Simulation summary

| Crystal | Symmetry | Case | Theory | Remark | Result |
|---|---|---|---|---|---|
| CaRhIn2 | Cmcm | - | DFT-r2SCAN | - | average Bader volume of Ca 14.4 Å3; average Bader volume of Rh 24.6 Å3; average Bader volume of In 24.9 Å3 |
| Mg₃BN₃ | P6₃/mmc, no. 194 | electrons | HSE06 + spin-orbit coupling | - | maximum power factor per unit relaxation time (PF/τ) at 300 K 2.6 ×10¹⁰ W/(m K² s); maximum power factor per unit relaxation time (PF/τ) at 600 K 7.2 ×10¹⁰ W/(m K² s); maximum power factor per unit relaxation time (PF/τ) at 900 K 12 ×10¹⁰ W/(m K² s) |
| rhombohedral RbNdO₂(0001)/rhombohedral BaNiF₆(112̄0) heterojunction | - | - | r2SCAN+rVV10 with HSE06 band edges | 4f levels left out | band offset VBM(film) − VBM(substrate) 2.90 eV; band offset CBM(film) − CBM(substrate) 3.70 eV |
| ZrTeS₄ | P2/m, no. 10 | - | DFT (LDA) | doubtful | electron effective mass 0.27 m_e |
| La₂Au₄Ge₃Bi | P4̄m2, no. 115 | - | DFT-r2SCAN | - | imaginary part of the interband dielectric function at 0.5 eV 56; imaginary part of the interband dielectric function at 0.75 eV 48; imaginary part of the interband dielectric function at 1 eV 35; imaginary part of the interband dielectric function at 1.25 eV 32; imaginary part of the interband dielectric function at 1.5 eV 27; imaginary part of the interband dielectric function at 2 eV 22 |
| Ti₂NbTe₄ | C2/m, no. 12 | - | DFT-r2SCAN | - | net magnetization 0.44 μB per atom |
| C₄H₈ClN | P2₁/c, no. 14 | - | r2SCAN+rVV10 | - | electron occupation of the 3p subshell per chlorine atom 5.7; DOS-weighted average of E − E_VBM over occupied Cl 3p states -0.50 eV |
| Fr2KYF6 | Fm-3m | - | DFT-HSE06 | - | calculated VBM–CBM gap 8.35 eV |